Formula  Space group  Functional  Remark  Photon energy hν at the 1 per micron onset of direct absorption [eV]  Computed energy difference ΔE (absorption onset minus band gap) [eV]  Photon energy hν at the 10 per micron onset of direct absorption [eV]  α at 589 nm (direct transitions only) [per μm]  Theoretical maximum power conversion efficiency of a 0.5 μm thick solar cell from direct absorption [%]
Fe9Ga7O24  P1, No. 1  r²SCAN+U shifted to the HSE06 gap  -  3.65  0.29  3.94  0.00  0.7
RbPCl4  C2/m, No. 12  r²SCAN+rVV10 shifted to the HSE06 gap  -  4.55  0.13  4.79  0.00  0.0
Zn2Sn3O8  C2/m, No. 12  r²SCAN shifted to the HSE06 gap  -  3.76  0.48  4.66  0.00  0.5
K4CeTb3S8  R-3m  r²SCAN+rVV10 shifted to the HSE06 gap  4f levels left out  3.15  0.34  5.46  0.00  2.9
CsY(NH2)4  C2/c, No. 15  r²SCAN shifted to the HSE06 gap  -  4.09  0.15  5.44  0.00  0.0
Ba4Mn3PuO12  C2/m, No. 12  r²SCAN+U shifted to the HSE06 gap  -  2.89  0.12  3.02  0.00  6.1
RbCoCl3  P63/mmc  r²SCAN+U+rVV10 shifted to the HSE06 gap  -  4.42  0.12  5.26  0.00  0.0
Cs2U3O8(TeO3)2  P-1  r²SCAN shifted to the HSE06 gap + spin-orbit coupling  -  3.76  0.19  4.33  0.00  0.4
C2H4N6O  Pnn2  r²SCAN+rVV10 shifted to the HSE06 gap  -  5.43  0.49  5.48  0.00  0.0
Rb2PbGeO4  Pmmn  r²SCAN shifted to the HSE06 gap  -  4.48  0.01  4.64  0.00  0.0
LiLa2AsO6  C2/m, No. 12  r²SCAN shifted to the HSE06 gap  -  5.91  0.54  6.15  0.00  0.0
C8H24Br2N4  P21/c  r²SCAN+rVV10 shifted to the HSE06 gap  -  6.31  0.09  6.65  0.00  0.0
CsTmZnS3  Cmcm, No. 63  r²SCAN+rVV10 shifted to the HSE06 gap  4f levels left out  3.78  0.11  4.49  0.00  0.3
ordered Sn0.5Si0.5PO4  C2/m, No. 12  r²SCAN shifted to the HSE06 gap  -  5.66  0.10  5.77  0.00  0.0
Ca2SnBr6  P-31m, No. 162  r²SCAN+rVV10 shifted to the HSE06 gap  -  3.92  0.04  4.34  0.00  0.1
C16H14NPS2  Pc, No. 7  r²SCAN+rVV10 shifted to the HSE06 gap  -  3.80  0.04  3.80  0.00  0.3